DFT (r2SCAN) run on CeBaCs₂O₄ (No. 10) finished: volume = 21.5 Å³/atom
DFT (r2SCAN) run on ScLaTeO₆ (No. 163), at 600 K finished: lattice thermal conductivity (a) = 3.2 W/(m K), lattice thermal conductivity (b) = 3.2 W/(m K), lattice thermal conductivity (c) = 2.6 W/(m K)
DFT (r2SCAN) run on AlAgCuZr (No. 216) finished: reflectance (450 nm) = 43 %, reflectance (550 nm) = 40 %, reflectance (633 nm) = 50 %, reflectance (650 nm) = 51 %
HSE06+SOC run on In₂O₃ (No. 62), hole carriers finished: Seebeck coefficient at 900 K (doping 1e+18 per cm³) = 856 μV/K, Seebeck coefficient at 900 K (doping 1e+19 per cm³) = 659 μV/K, Seebeck coefficient at 900 K (doping 1e+20 per cm³) = 461 μV/K, Seebeck coefficient at 900 K (doping 1e+21 per cm³) = 268 μV/K
DFT (r2SCAN) run on Al₂Ni₄Y₂La (No. 12) finished: electrons per atom (filled shells, Ni 3d) = 8.9, band centre from the Fermi level (filled shells, Ni 3d) = -1.98 eV, electrons per atom (filled shells, Al 3p) = 2.5, band centre from the Fermi level (filled shells, Al 3p) = -2.64 eV
PBEsol+DMFT run on Zn₃PdRh₂ (No. 123), +1% biaxial strain in the (100) plane, other dimensions held finished: largest lasting moment of a d shell in the paramagnet = 0.064 μB, largest instantaneous moment of a d shell = 1.047 μB, mass enhancement of the quasiparticles = 1.133
PET-OMat-S (machine-learned potential) run on Ag3Ga (Pm-3m), +1.6% biaxial strain in the (111) plane (remark: without LO-TO splitting) finished: top optical phonon = 146 cm-1
r²SCAN+rVV10 run on NdTlS₂ (No. 166) finished: volume = 27.6 Å³/atom